DFT results

formula, space group, functional, result
TlBiVBr6, P-31c, r2SCAN+U+rVV10, minimum V–Br interatomic distance 2.66 angstrom; minimum Bi–Br interatomic distance 2.87 angstrom; minimum Tl–Br interatomic distance 3.25 angstrom
Ba2CuSi, "R3m, no. 160", r2SCAN+rVV10, minimum Cu–Si interatomic distance 2.51 angstrom; minimum Ba–Cu interatomic distance 3.30 angstrom; minimum Ba–Si interatomic distance 3.30 angstrom
InBrCl2, "P-1, no. 2", r2SCAN+rVV10, minimum In–Cl interatomic distance 2.54 angstrom; minimum In–Br interatomic distance 2.67 angstrom
CoFeS4, "P2/m, no. 10", r2SCAN meta-GGA, shortest S–S distance 2.12 angstrom; minimum Fe–S interatomic distance 2.24 angstrom; minimum Co–S interatomic distance 2.26 angstrom